Compound; Symmetry; Theory; ħω_p (intraband, unscreened) [eV]; Lowest principal unscreened plasma frequency [eV]; Energy of the lowest plasmon mode [eV]; Localised surface plasmon Q factor (−ε1/ε2) for 633 nm light; Percentage of solar radiation absorbed by an opaque slab [%]; Visible light transmittance of a 10 nm film [%]
Sc₄RuPt₃; I4/mmm; r2SCAN meta-GGA; 5.20; 4.62; 12.05; 0.47; 38; 41
CaYPt₄Si₄; P4mm; r2SCAN meta-GGA; 4.77; 2.34; 18.35; 0.59; 39; 40
Y₃Au₄Ga₇; C2/m; r2SCAN meta-GGA; 3.89; 2.99; 14.20; 0.47; 35; 22
ScFeCoSi₂; I-4m2; r2SCAN meta-GGA; 4.43; 3.87; 18.92; 0.07; 48; 40